Computed values

Task: estimate the HSE06 result for BaB5C2N2H3 (space group Cmc21).
Answer: unit-cell volume 524.2 Å³ and number of atoms in the cell 52

Task: estimate the r2SCAN result for PbZnS2 (space group I4/mcm).
Answer: cell volume (16 atoms) 336.7 Å³

Task: estimate the PBEsol result for Ir (space group Cmcm).
Answer: cell volume V 56.45 Å³ and number of atoms in the cell 4

Q: What does r²SCAN+D3(BJ) give for ordered ZrIBr0.25Cl0.75 (space group P1)?
A: The unit cell volume (12 atoms) is 345.7 Å³.

Task: estimate the r2SCAN result for V2Fe3RuBeSi (space group Pmm2).
Answer: unit cell volume 87.76 Å³ and number of atoms in the cell 8

Q: What does PBEsol give for TiW2CN2 (space group P3m1)?
A: The volume of the conventional unit cell (Z = 1) is 60.05 Å³ and the volume per atom is 10.01 Å³.

Q: What does MACE-MPA-0 (machine-learned potential) give for Ta4Co7Ge6 (space group Im-3m)?
A: The cell volume V (34 atoms) is 457.7 Å³.

Q: What does r2SCAN give for ZnZrN (space group P3m1)?
A: The unit cell volume (6 atoms) is 90.72 Å³.

Task: estimate the GAM result for CuIn6Bi (space group P4/mmm).
Answer: conventional cell volume (Z = 1) 208.9 Å³

Q: What does PBEsol give for Mn4Co8Sn3Pb (space group Pm-3m)?
A: The unit cell volume is 208.2 Å³ and the number of atoms in the cell is 16.

Q: What does PBEsol give for MnFe4Al3 (space group P4/mmm)?
A: The unit cell volume is 88.96 Å³, the number of atoms in the cell is 8 and the volume per atom is 11.12 Å³.

Q: What does r2SCAN give for Ac2MgZrO6 (space group P21/c)?
A: The unit cell volume (Z = 2) is 276.8 Å³.

Task: estimate the PBEsol result for W2TaAl (space group P42/mmc).
Answer: unit cell volume (8 atoms) 125.9 Å³

Q: What does HSE06 give for CaBi2O6 (space group P-31m)?
A: The unit cell volume (9 atoms) is 132.8 Å³.

Task: estimate the r2SCAN result for MgZrRh4Zn2 (space group P4/mmm).
Answer: unit cell volume 116.9 Å³ and number of atoms in the cell 8

Q: What does r2SCAN give for La5SnTe4 (space group I4/m)?
A: The volume of the unit cell (Z = 2) is 694.1 Å³ and the volume per atom is 34.71 Å³.